DFT results

CuMnInTe3 (Cm, #8)
functional: r2SCAN+rVV10
electron mass parallel to the b-axis: 0.30 m_e
m_e* (15° from c*): 0.49 m_e
m_e* at 15° from a: 1.1 m_e

NaTcO(PO4) (C2/c, #15)
functional: r2SCAN shifted to the HSE06 gap
refractive index n at 589 nm for polarisation normal to (100): 1.91
refractive index n along [010] at λ = 589 nm: 1.94
refractive index for 589 nm light polarised parallel to the c-axis: 2.88

Ca2WO5 (C2, #5)
functional: r2SCAN
static dielectric constant: 9

chalcopyrite-type BeSiP2
functional: r2SCAN
B/G ratio: 1.31
longitudinal wave velocity: 9.05 km s⁻¹
transverse sound velocity: 5.57 km s⁻¹
average acoustic velocity: 6.14 km s⁻¹
Debye temperature: 716 K
minimum lattice thermal conductivity: 1.7 W/m·K